Simulation summary

Compound & Symmetry & Method & Remark & Result \\
\hline
Mn$_{2}$P & I4/mcm, No. 140 & MACE-MPA-0 (machine-learned potential) & - & unit cell volume 131.2 Å³; number of formula units Z 4 \\
Mg5STe4 & I-4m2 & r²SCAN & - & unit-cell volume 622.2 Å³; number of atoms in the cell 20 \\
PbCaHf$_{2}$O$_{6}$ & P4/mmm, No. 123 & MACE-MPA-0+D3(BJ) (machine-learned potential) & - & unit cell volume (Z = 1) 138.7 Å³ \\
Zr$_{4}$RhCu & Cmmm, No. 65 & PBEsol & - & conventional cell volume 224.9 Å³; number of formula units Z 2; volume per atom 18.74 Å³ \\
GaBP$_{2}$ & P$\bar{4}$m2, No. 115 & optB88-vdW & - & cell volume 65.15 Å³; number of atoms in the cell 4 \\
YCr & P4/nmm, No. 129 & r²SCAN & - & volume of the conventional unit cell (Z = 2) 97.28 Å³ \\
Ta$_{2}$C & Pnnm, No. 58 & r²SCAN & - & volume of the conventional unit cell 82.64 Å³; number of formula units Z 2; volume per atom 13.77 Å³ \\
Sn$_{8}$Sb$_{4}$BrCl$_{3}$ & R$\bar{3}$m, No. 166 & LDA & - & cell volume V (hexagonal axes) 1367 Å³; number of formula units Z 3 \\
Ti2AlO & P63/mmc & r²SCAN+rVV10 & - & unit cell volume 101.8 Å³; number of formula units Z 2 \\
Al$_{6}$P$_{2}$AsSb$_{3}$ & P3m1, No. 156 & MS1 & - & volume of the conventional unit cell (Z = 1) 305.9 Å³ \\
Cu$_{2}$CoSn & Fm$\bar{3}$m, No. 225 & PBEsol & - & conventional cell volume 212.3 Å³; number of atoms in the cell 16 \\
AgAlS$_{2}$ & P3m1, No. 156 & PBEsol & - & volume of the unit cell (Z = 1) 71.44 Å³; volume per atom 17.86 Å³ \\
CoIrAgAl$_{3}$ & I4/mmm, No. 139 & r²SCAN & - & unit cell volume (Z = 4) 331.9 Å³ \\
YSc$_{3}$AlInN$_{6}$ & Pmm2, No. 25 & PET-OMat-S (machine-learned potential) & - & volume of the conventional unit cell (12 atoms) 143.2 Å³ \\
PbDyBiS$_{4}$ & Pnma, No. 62 & r²SCAN & - & unit cell volume (28 atoms) 714.8 Å³ \\
tetragonal scheelite BiVO$_{4}$ & - & SevenNet-l3i5 (machine-learned potential) & - & unit cell volume 315.7 Å³; number of formula units Z 4 \\
SrMg$_{2}$Bi$_{2}$ & Fmmm, No. 69 & HSE06 & - & cell volume V (20 atoms) 620.2 Å³ \\
Lu$_{3}$CoNi$_{2}$ & P4/mmm, No. 123 & HSE06 & doubtful & volume of the conventional unit cell (6 atoms) 112.4 Å³ \\
Cu$_{2}$SnSb$_{2}$ & R$\bar{3}$m, No. 166 & PBEsol & - & unit cell volume (hexagonal axes) 309.5 Å³; number of atoms in the cell 15 \\
LiNiCoF$_{6}$ & Cmmm, No. 65 & r²SCAN+U & - & unit cell volume (Z = 4) 383.0 Å³ \\
CsGaO$_{2}$ & Fd$\bar{3}$m, No. 227 & r²SCAN & - & unit cell volume (32 atoms) 594.6 Å³ \\
SnO$_{2}$ & P4$_{2}$/nmc, No. 137 & PBEsol & doubtful & unit cell volume (Z = 2) 68.44 Å³ \\
MgCoNiGa & P4/nmm, No. 129 & r²SCAN & - & unit cell volume (8 atoms) 98.16 Å³ \\
BaSrCeBiO6 & P-1 & r²SCAN & - & volume of the conventional unit cell (Z = 2) 328.0 Å³ \\
wurtzite-derived Zn$_{2}$PN$_{3}$ & - & r²SCAN & - & unit-cell volume 250.6 Å³; number of formula units Z 4; volume per atom 10.44 Å³ \\
BaPt4Cd & F-43m & optB86b-vdW & - & cell volume V 469.1 Å³; number of formula units Z 4 \\
Co2BO3F & R-3c & PBEsol & not the ground state & cell volume (hexagonal axes) 653.5 Å³; number of formula units Z 6; volume per atom 15.56 Å³ \\
AgCuS & Cmcm, No. 63 & r²SCAN & - & cell volume V 220.0 Å³; number of formula units Z 4 \\
PtPd$_{6}$Ag & P4/mmm, No. 123 & PET-OMat-S (machine-learned potential) & - & volume of the unit cell (Z = 1) 124.7 Å³ \\
LaGaO$_{3}$ & P6$_{3}$/mmc, No. 194 & r²SCAN+D3(BJ) & - & unit cell volume 140.5 Å³; number of formula units Z 2 \\
Pt$_{4}$B & Pmma, No. 51 & r²SCAN & - & volume of the unit cell 144.7 Å³; number of formula units Z 2; volume per atom 14.47 Å³ \\
Mg$_{2}$CdZnO$_{4}$ & P$\bar{4}$m2, No. 115 & PBEsol & - & cell volume V 102.8 Å³; number of formula units Z 1 \\